Simulation summary

1. CrP4O12 (space group P21): r²SCAN+U field gradient Vzz (Cr) 6.54 ×10²¹ V/m², field gradient's asymmetry (Cr) 0.95, quadrupole coupling size (Cr) 23.7 MHz, highest NQR line (Cr) 13.5 MHz
2. orthorhombic Cs2PdBr2Cl2 (space group Cmmm): r²SCAN+rVV10 field gradient Vzz (Cs) 4.61 ×10²¹ V/m², field gradient's asymmetry (Cs) 0.89, quadrupole coupling size (Cs) 0.382 MHz, highest NQR line (Cs) 0.075 MHz, field gradient Vzz (Br) 38.0 ×10²¹ V/m², field gradient's asymmetry (Br) 0.17
3. rhombohedral LiIrF6 (space group R-3): DFT-r2SCAN field gradient Vzz (Li) -0.05 ×10²¹ V/m², quadrupole coupling size (Li) 0.049 MHz, highest NQR line (Li) 0.025 MHz, field gradient Vzz (F) 18.4 ×10²¹ V/m², field gradient's asymmetry (F) 0.40
4. tetragonal Nb8Zn (space group I4/mmm): DFT-r2SCAN field gradient Vzz (Zn) -0.57 ×10²¹ V/m², field gradient's asymmetry (Zn) 0.00, quadrupole coupling size (Zn) 1.69 MHz, highest NQR line (Zn) 0.507 MHz
5. rhombohedral Sc2RhAl3 (space group R-3m): DFT-r2SCAN field gradient Vzz (Sc) 0.74 ×10²¹ V/m², field gradient's asymmetry (Sc) 0.00, quadrupole coupling size (Sc) 3.93 MHz, highest NQR line (Sc) 0.842 MHz, field gradient Vzz (Rh) 1.96 ×10²¹ V/m², field gradient's asymmetry (Rh) 0.00
6. trigonal TlZnCrF6 (space group P312): r²SCAN+U field gradient Vzz (Tl) -8.06 ×10²¹ V/m², field gradient's asymmetry (Tl) 0.00, field gradient Vzz (Zn) 1.86 ×10²¹ V/m², field gradient's asymmetry (Zn) 0.00, quadrupole coupling size (Zn) 5.48 MHz, highest NQR line (Zn) 1.64 MHz
7. rhombohedral Ag12TeO7 (space group R-3): DFT-r2SCAN field gradient Vzz (Te) 0.58 ×10²¹ V/m², field gradient's asymmetry (Te) 0.00
8. monoclinic Au3GeSb (space group C2/m): DFT-r2SCAN field gradient Vzz (Ge) -4.97 ×10²¹ V/m², field gradient's asymmetry (Ge) 0.06, quadrupole coupling size (Ge) 23.5 MHz, highest NQR line (Ge) 3.92 MHz, field gradient Vzz (Sb) 9.58 ×10²¹ V/m², field gradient's asymmetry (Sb) 0.88
9. triclinic KCrSn2Cl8 (space group P-1): r²SCAN+U+rVV10 field gradient Vzz (K) -2.12 ×10²¹ V/m², field gradient's asymmetry (K) 0.14, quadrupole coupling size (K) 3.08 MHz, highest NQR line (K) 1.55 MHz, field gradient Vzz (Cr) 2.92 ×10²¹ V/m², field gradient's asymmetry (Cr) 0.16
10. rhombohedral RbK2LaI6 (space group R3): r²SCAN+rVV10 field gradient Vzz (Rb) 1.47 ×10²¹ V/m², field gradient's asymmetry (Rb) 0.00, quadrupole coupling size (Rb) 4.76 MHz, highest NQR line (Rb) 2.38 MHz, field gradient Vzz (La) -0.86 ×10²¹ V/m², field gradient's asymmetry (La) 0.00
11. delafossite YbAgO2: DFT-r2SCAN field gradient Vzz (Ag) -20.3 ×10²¹ V/m², field gradient's asymmetry (Ag) 0.00, field gradient Vzz (O) 6.19 ×10²¹ V/m², field gradient's asymmetry (O) 0.00, quadrupole coupling size (O) 3.83 MHz, highest NQR line (O) 1.15 MHz
12. tetragonal Y2RuSn (space group P4/mmm): DFT-r2SCAN field gradient Vzz (Sn) -16.5 ×10²¹ V/m², field gradient's asymmetry (Sn) 0.00
13. CaPb(BO3)2 (space group R-3): DFT-r2SCAN field gradient Vzz (Ca) -2.36 ×10²¹ V/m², field gradient's asymmetry (Ca) 0.00, quadrupole coupling size (Ca) 2.33 MHz, highest NQR line (Ca) 0.499 MHz, field gradient Vzz (Pb) -2.53 ×10²¹ V/m², field gradient's asymmetry (Pb) 0.00
14. Sr6PdAg2 (space group P21/c): DFT-r2SCAN field gradient Vzz (Pd) 1.47 ×10²¹ V/m², field gradient's asymmetry (Pd) 0.81, quadrupole coupling size (Pd) 23.5 MHz, highest NQR line (Pd) 6.42 MHz, field gradient Vzz (Ag) 3.31 ×10²¹ V/m², field gradient's asymmetry (Ag) 0.89
15. CoPt4 (space group I4/m): DFT-r2SCAN field gradient Vzz (Co) 0.56 ×10²¹ V/m², field gradient's asymmetry (Co) 0.00, quadrupole coupling size (Co) 5.64 MHz, highest NQR line (Co) 1.21 MHz
16. MgB12C2 (space group Imma): DFT-r2SCAN field gradient Vzz (Mg) 1.06 ×10²¹ V/m², field gradient's asymmetry (Mg) 0.52, quadrupole coupling size (Mg) 5.08 MHz, highest NQR line (Mg) 1.45 MHz, field gradient Vzz (C) 2.60 ×10²¹ V/m², field gradient's asymmetry (C) 0.02
17. tetragonal Sc2Pd8Te (space group P4/mmm): DFT-r2SCAN field gradient Vzz (Sc) 0.05 ×10²¹ V/m², field gradient's asymmetry (Sc) 0.00, quadrupole coupling size (Sc) 0.276 MHz, highest NQR line (Sc) 0.059 MHz, field gradient Vzz (Te) 4.38 ×10²¹ V/m², field gradient's asymmetry (Te) 0.00
18. tetragonal Sr2Zn3Ga4Ge (space group P-4m2): DFT-r2SCAN field gradient Vzz (Sr) -2.26 ×10²¹ V/m², field gradient's asymmetry (Sr) 0.89, quadrupole coupling size (Sr) 16.7 MHz, highest NQR line (Sr) 2.59 MHz, field gradient Vzz (Ge) -7.58 ×10²¹ V/m², field gradient's asymmetry (Ge) 0.00
19. Fe2Cr(PO4)3 (space group R-3c): r²SCAN+U field gradient Vzz (Fe) 2.37 ×10²¹ V/m², field gradient's asymmetry (Fe) 0.00, field gradient Vzz (Cr) -1.00 ×10²¹ V/m², field gradient's asymmetry (Cr) 0.00, quadrupole coupling size (Cr) 3.63 MHz, highest NQR line (Cr) 1.82 MHz
20. cubic La12MgFe6 (space group Im-3): DFT-r2SCAN field gradient Vzz (La) -11.1 ×10²¹ V/m², field gradient's asymmetry (La) 0.17, quadrupole coupling size (La) 55.3 MHz, highest NQR line (La) 11.8 MHz, field gradient Vzz (Mg) -0.17 ×10²¹ V/m², field gradient's asymmetry (Mg) 0.26
21. hexagonal Sr3PdSn3Bi2 (space group P-62m): r²SCAN+rVV10 field gradient Vzz (Sr) 0.30 ×10²¹ V/m², field gradient's asymmetry (Sr) 0.78, quadrupole coupling size (Sr) 2.22 MHz, highest NQR line (Sr) 0.351 MHz, field gradient Vzz (Sn) -15.0 ×10²¹ V/m², field gradient's asymmetry (Sn) 0.61
22. orthorhombic barium magnesium fluoride (BaMgF4) (space group Cmc21): DFT-r2SCAN field gradient Vzz (Ba) 13.2 ×10²¹ V/m², field gradient's asymmetry (Ba) 0.21, quadrupole coupling size (Ba) 75.2 MHz, highest NQR line (Ba) 37.9 MHz, field gradient Vzz (Mg) 1.20 ×10²¹ V/m², field gradient's asymmetry (Mg) 0.46
23. tetragonal HfFe4Al8 (space group I4/mmm): DFT-r2SCAN field gradient Vzz (Hf) 3.27 ×10²¹ V/m², field gradient's asymmetry (Hf) 0.00, quadrupole coupling size (Hf) 266 MHz, highest NQR line (Hf) 57.1 MHz, field gradient Vzz (Fe) -2.87 ×10²¹ V/m², field gradient's asymmetry (Fe) 0.26
24. tetragonal Rh4Pd2In2C (space group P4/mmm): DFT-r2SCAN field gradient Vzz (Pd) -3.76 ×10²¹ V/m², field gradient's asymmetry (Pd) 0.55, quadrupole coupling size (Pd) 59.9 MHz, highest NQR line (Pd) 17.1 MHz, field gradient Vzz (In) 1.54 ×10²¹ V/m², field gradient's asymmetry (In) 0.00